LiNPaS (space group R-3m) / r²SCAN / energy separation to the next valence band of the same spin 2.14 eV
Cs3IrLiO4 (space group C2/c) / r²SCAN / energy separation to the next valence band of the same spin 0.38 eV
CrCsF6Mg (space group P312) / r2SCAN+U / energy separation to the next valence band of the same spin 0.00 eV / splitting between the highest spin-up and highest spin-down valence states 2.21 eV
GeNa2PuSe4 (space group P2/m) / r2SCAN+rVV10 / energy separation to the next valence band of the same spin 0.01 eV